Simulation summary

We ran hybrid DFT (HSE06) on Rb<sub>4</sub>KF<sub>5</sub> (I4/m, No. 87) and found that its computed band gap is 7.7 eV.